{"compound": "Ag3Al2O4", "space_group": "R-3m", "method": "DFT (r2SCAN)", "cell volume (hexagonal axes) [Å³]": 307.8, "number of formula units Z": 3}
{"compound": "USb2", "space_group": "Pnma", "method": "DFT (r2SCAN)", "volume of the unit cell (Z = 4) [Å³]": 336.4}
{"compound": "NdClF2", "space_group": "R-3m", "method": "rev-vdW-DF2", "cell volume V (hexagonal axes, 24 atoms) [Å³]": 429.8}
{"compound": "AlBN2", "space_group": "P3m1", "method": "rev-vdW-DF2", "cell volume V [Å³]": 63.87, "number of atoms in the cell": 8, "volume per atom [Å³]": 7.984}
{"compound": "Hf2ZrGe2", "space_group": "P4/mbm", "method": "r2SCAN+SOC", "unit cell volume [Å³]": 189.7, "number of formula units Z": 2}
{"compound": "C4F6", "space_group": "R-3m", "method": "PET-MAD-S 1.6+D3(BJ) (machine-learned potential)", "volume of the unit cell (hexagonal axes, Z = 3) [Å³]": 395.8}
{"compound": "GaBNP", "space_group": "P-6m2", "method": "PBE+D3(BJ)", "volume of the conventional unit cell (Z = 1) [Å³]": 61.80, "volume per atom [Å³]": 15.45}
{"compound": "W2Be", "space_group": "I4/mcm", "method": "DFT (r2SCAN)", "cell volume (Z = 4) [Å³]": 156.4}